Calculated properties

ZnLa2Si (Fm-3m) / HSE06 hybrid DFT / calculated VBM–CBM gap: 0.00 eV
C15b Ni5Zr / r2SCAN+rVV10 / calculated VBM–CBM gap: 0.00 eV [experimental value: band gap = 0 eV (AuBe5 type, a metal, no gap)]